Simulation summary

Crystal & Symmetry & Method & Result \\
\hline
NiLi$_2$GeO$_4$ & P4$_1$22 & DFT-r2SCAN & cell volume V (Z = 4) 277.8 Å³ \\
AgMn2InS4 & I-42m & DFT-r2SCAN & unit cell volume 366.2 Å³; number of atoms in the cell 16; volume per atom 22.89 Å³ \\